Fe2SrF7 (space group C2, No. 5) by PBE+U → total spin moment 0.00 μB per formula unit
V2SrBa3O8 (space group Amm2, No. 38) by r2SCAN meta-GGA (remark: another spin order may be lower) → total spin moment 2.00 μB per formula unit
GeV3O9 (space group P4/ncc, No. 130) by r2SCAN+U → total spin moment 0.00 μB per formula unit
Rh5Ge4 (space group R3, No. 146) by DFT (PBEsol) → total spin moment 0.00 μB per formula unit
WTa2B2P2 (space group P63/mmc, No. 194) by r2SCAN meta-GGA → total spin moment 0.00 μB per formula unit
PdCo2Fe (space group P2/m, No. 10) by DFT (PBEsol) (remark: another spin order may be lower) → total spin moment 6.44 μB per formula unit
SnYLi (space group P-62m, No. 189) by r2SCAN meta-GGA → total spin moment 0.00 μB per formula unit
Co2PbCO (space group Fmmm, No. 69) by RPBE → total spin moment 0.23 μB per formula unit
CeCuZnP2 (space group P3m1) by r2SCAN meta-GGA (remark: the magnetic order is undecided) → total spin moment 0.00 μB per formula unit
Pt2RhNi3 (space group P4/mmm, No. 123) by r2SCAN meta-GGA → total spin moment 4.43 μB per formula unit
Mn4PtPd2Co2 (space group C2/m, No. 12) by optB88-vdW (remark: another spin order may be lower) → total spin moment 16.22 μB per formula unit
NiMg2Sc (space group I4/mmm, No. 139) by r2SCAN meta-GGA → total spin moment 0.00 μB per formula unit
WNbSrO6 (space group P42/mmc, No. 131) by r2SCAN meta-GGA → total spin moment 0.00 μB per formula unit
Rh5Ni4 (space group I4/mmm, No. 139) by r2SCAN meta-GGA → total spin moment 7.65 μB per formula unit
Ti2C (space group P-3m1, No. 164) by r2SCAN meta-GGA → total spin moment 0.00 μB per formula unit
FeRhAl2 (space group P4/mmm) by DFT-LDA → total spin moment 0.38 μB per formula unit
Ti5Mn4Ru (space group P4/mmm) by r2SCAN meta-GGA (remark: doubtful) → total spin moment 3.36 μB per formula unit
U3CeRb4Te8 (space group R-3m, No. 166) by r2SCAN+rVV10 → total spin moment 10.00 μB per formula unit
NeIn (space group P-3m1, No. 164) by r2SCAN+rVV10 → total spin moment 0.00 μB per formula unit
SnNpLi2Cl8 (space group P-1, No. 2) by r2SCAN+U → total spin moment 3.0 μB per formula unit
Ga6PdFe5 (space group Immm, No. 71) by r2SCAN meta-GGA → total spin moment 0.00 μB per formula unit
ZnIr6 (space group I4/mmm, No. 139) by r2SCAN meta-GGA → total spin moment 0.00 μB per formula unit
CuSmSrS3 (space group Pnma, No. 62) by r2SCAN meta-GGA (remark: 4f moments left out) → total spin moment 0.00 μB per formula unit
MoW3Se8 (space group P-6m2, No. 187) by optB86b-vdW → total spin moment 0.00 μB per formula unit
zircon (ZrSiO4) by r2SCAN meta-GGA → total spin moment 0.00 μB per formula unit
AuPtBa2C8 (space group P-6m2, No. 187) by r2SCAN meta-GGA → total spin moment 0.00 μB per formula unit
MoO3 (space group P63/mcm, No. 193) by r2SCAN+U → total spin moment 0.00 μB per formula unit
LaBi2ScO6 (space group P-1) by r2SCAN+rVV10 → total spin moment 0.00 μB per formula unit
CrNiSi2 (space group Pbam) by r2SCAN meta-GGA → total spin moment 0.00 μB per formula unit
AgVS2O8 (space group C2/m, No. 12) by r2SCAN+U (remark: the magnetic order is undecided) → total spin moment 2.00 μB per formula unit
Eu4P2I3 (space group P-3m1, No. 164) by r2SCAN+rVV10 → total spin moment 27.0 μB per formula unit
AuCs3Se (space group P4/nmm, No. 129) by r2SCAN+rVV10 → total spin moment 0.00 μB per formula unit